Calculated properties

Formula & Space group & Method & Result \\
\hline
Rb2KLaBr6 & P21/c & r2SCAN+rVV10 & cell volume 765.6 Å³; number of formula units Z 2; volume per atom 38.28 Å³ \\
SrGa$_2$As$_2$ & R$\bar{3}$m & LDA & cell volume (hexagonal axes) 353.6 Å³; number of formula units Z 3 \\
BHS & Pnnm & HSE06+D3 & cell volume 135.6 Å³; number of atoms in the cell 12 \\
Bi$_2$ScAlO$_6$ & R3 & HSE06 & cell volume (hexagonal axes) 374.5 Å³; number of formula units Z 3 \\
LiZn$_2$ScO$_4$ & R$\bar{3}$m & HSE06 & cell volume (hexagonal axes, Z = 3) 265.2 Å³ \\
Ga$_5$AlN$_5$P & P3m1 & PBE & cell volume (Z = 1) 154.8 Å³ \\
SnS & I4/m & HSE06 & cell volume 495.7 Å³; number of atoms in the cell 16 \\
NiPS4 & C2/m & rVV10 & cell volume (Z = 4) 467.9 Å³ \\
YSb$_4$I$_{15}$ & P$\bar{1}$ & r2SCAN+D3 & cell volume (40 atoms) 1681 Å³ \\
Hf$_2$Pd & I4/mmm & MACE-MPA-0 (machine-learned potential) & cell volume (6 atoms) 116.7 Å³; volume per atom 19.45 Å³ \\
RuCuNiAl3 & P3m1 & optPBE-vdW & cell volume (Z = 1) 78.71 Å³ \\
AuInTe2 & I-42m & GAM & cell volume 632.2 Å³; number of atoms in the cell 16; volume per atom 39.51 Å³ \\
SnGeO$_4$ & P$\bar{4}$2$_1$m & r2SCAN+rVV10 & cell volume 127.1 Å³; number of formula units Z 2 \\
Mn$_2$Ni$_5$Si & Pbam & MACE-MPA-0 (machine-learned potential) & cell volume 185.4 Å³; number of formula units Z 2 \\
CuInAl3GaO8 & R3m & SevenNet-0 (machine-learned potential) & cell volume (hexagonal axes, 42 atoms) 440.2 Å³ \\
NaSbS$_2$ & Fdd2 & r2SCAN+rVV10 & cell volume 738.6 Å³; number of atoms in the cell 32 \\
CsRb3InHf2ZrSbO12 & P3m1 & r2SCAN & cell volume (21 atoms) 304.3 Å³; volume per atom 14.49 Å³ \\
HoIr$_2$ & Fd$\bar{3}$m & optB88-vdW & cell volume 431.3 Å³; number of formula units Z 8 \\
HfZrCu & I4mm & PBEsol & cell volume 110.4 Å³; number of atoms in the cell 6 \\
lutetium yttrium aluminum oxide (LuYAl2O6) & R32 & LAK & cell volume (hexagonal axes) 304.8 Å³; number of atoms in the cell 30 \\
Ga$_2$TeSe & R3m & PBE+D3(BJ) & cell volume (hexagonal axes) 326.6 Å³; number of formula units Z 3 \\
LaSn$_3$P$_4$ & Pm$\bar{3}$m & PBEsol & cell volume (8 atoms) 183.5 Å³ \\
CsPbICl2 & P4/mmm & SevenNet-l3i5 (machine-learned potential) & cell volume (5 atoms) 210.6 Å³; volume per atom 42.11 Å³ \\
TlBaLaWO$_6$ & F$\bar{4}$3m & r2SCAN & cell volume (40 atoms) 640.4 Å³ \\